compound & symmetry & system & experiment & functional & remark & result \\
\hline
Ru$_3$P$_2$ & #224 & - & - & DFT (r2SCAN) & - & volume 15.7 Å³ per atom \\
VNbCO & #156 & - & - & PET-MAD-S 1.6 (machine-learned potential) & - & bulk modulus 253 GPa \\
CsBF4 & P4/nbm & - & - & hybrid DFT (HSE06) & - & net magnetic moment 0.00 μB per atom \\
CaO & - & - & CaO (phase not stated): electron mass 0.68 m_e (700 to 800 K, polaron, Hall mobility) & DFT (r2SCAN) & - & mean electron effective mass 0.57 electron masses \\
RuNiAl2 & P4/mmm & - & - & PET-OMat-S (machine-learned potential) & - & volume 12.9 Å³ per atom \\
GdTi$_6$Sn$_4$ & #166 & - & - & DFT (r2SCAN) & - & shear modulus 56 GPa; Young's modulus 141 GPa \\
RbKCu$_2$F$_6$ & #97 & - & - & DFT (r2SCAN) & - & largest atomic moment 0.72 μB; magnetisation 0.00 T; lead of parallel spins over the best other order -55 meV per magnetic atom \\
PtCu$_4$Al$_2$ & #12 & - & - & DFT (r2SCAN) & - & volume 12.7 Å³ per atom \\
Zr$_2$SiH & #140 & - & - & DFT (PBEsol) & - & net magnetic moment 0.00 μB per atom \\
Ge: the Ge(001) surface with 3 O and 1 P added, structure 2cc966 & - & - & - & PBEsol & - & energy from the start -4.88 eV \\
Na$_3$(BF$_4$)F$_2$ & #82 & - & - & hybrid DFT (HSE06) & - & computed band gap 8.16 eV \\
Sb2O3 & Pnma & - & Sb2O3 (phase not stated): cohesive energy 4.0547 eV per atom (0 K); Sb2O3 (valentinite, Pccn): density 5.76 g/cm³ & DFT (r2SCAN) & - & density 5.25 g/cm³; cohesive energy 4.11 eV/atom \\
NbOBr$_2$ & #5 & - & - & hybrid DFT (HSE06) & - & computed least direct gap 1.95 eV \\
Ag$_2$ZnSnS$_4$ & #33 & - & - & r2SCAN+rVV10 & - & net magnetic moment 0.00 μB per atom \\
FrSbO$_3$ & #148 & (0001) surface & - & band alignment in G0W0 (on r2SCAN's bands) & - & surface ionisation energy by G0W0 5.46 eV; surface electron affinity by G0W0 at the most stable face 0.68 eV \\
MgAgBi & #216 & - & - & DFT (PBEsol) & - & formation energy -0.15 eV per atom \\
bcc Ta & - & pressurized to 3 GPa & Ta (Im-3m) at ambient pressure: electron–phonon coupling constant 0.69 (empirical, from tunnelling or Tc measurements) & DFT (PBEsol) & - & electron-phonon coupling constant λ 0.924; electrons' mean free path at 300 K 3.857 nm \\
ZrAsP & Pnma & - & - & DFT (LDA) & - & density 6.43 g/cm³; states at Fermi level 0.15 per eV per atom \\
RbHgAuSe2 & Pccm & - & - & r2SCAN+rVV10 & - & density-of-states mass of the electrons 0.44 mₑ; electron mass in the lightest direction 0.41 mₑ; electron mass in the heaviest direction 0.55 mₑ; electrons' distance to the next band at their edge 0.52 eV; density-of-states mass of the holes 1.84 mₑ; hole mass in the lightest direction 0.83 mₑ \\
zinc-blende GaP & F-43m & - & bulk modulus 88.8 GPa (single crystal, 300 K, from single-crystal elastic constants) & DFT (PBEsol) & - & bulk modulus 85 GPa \\
Ba2MnPtO6 & P-6m2 & - & - & r2SCAN+U & - & largest atomic moment 2.56 μB; magnetisation 0.00 T; lead of parallel spins over the best other order -46 meV per magnetic atom \\
CdGeN$_2$ & #166 & - & - & PBE+D3(BJ) & - & formation energy 0.11 eV per atom \\
NaSnTeI & #129 & - & - & r2SCAN+rVV10 & - & volume 32.5 Å³ per atom \\
Sc$_3$As$_2$S & #71 & - & - & DFT (r2SCAN) & - & density 4.47 g/cm³; energy above competing phases -5 meV/atom; states at Fermi level 0.29 per eV per atom \\
Cs$_3$Bi & #225 & - & - & DFT (r2SCAN) & doubtful & computed smallest direct gap 1.165 eV \\
SrSi$_2$ & #213 & ε$_{biax}$ = -4.5% in the (111) plane, all other strains zero & - & PET-OMat-S (machine-learned potential) & - & lowest optical phonon at the zone centre (negative if imaginary) 85.01 cm⁻¹ \\
full-Heusler LiRhGa$_2$ & - & - & - & DFT (r2SCAN) & - & lowest plasma frequency of any direction 7.58 eV; highest plasma frequency of any direction 7.58 eV; Fermi velocity 9.31 10⁵ m/s; resistivity times mean free path 8.2 10⁻¹⁶ Ω m²; resistivity times mean free path, along the best axis 8.2 10⁻¹⁶ Ω m²; resistivity times mean free path, along the worst axis 8.2 10⁻¹⁶ Ω m² \\
Ba & #229 & pressurized to 1.5 GPa & Ba (bcc, Im-3m) at ambient pressure: resistivity 34 μΩ cm (300 K) & DFT (r2SCAN) & - & resistivity at 300 K 24.7 μΩ cm \\
AuLi2N & F-43m, #216 & - & - & DFT (PBEsol) & - & net magnetic moment 0.00 μB per atom \\
PbSnCl$_2$F$_2$ & #31 & - & - & r2SCAN+rVV10 & - & formation energy -1.96 eV per atom \\
K2AgVSe4 & Fddd & - & - & DFT (r2SCAN) & - & electronic permittivity 5.49 \\
Pt8Cu5Al2 & I4/m & - & - & DFT (r2SCAN) & - & density 15.38 g/cm³; cohesive energy 5.19 eV/atom; states at Fermi level 0.45 per eV per atom \\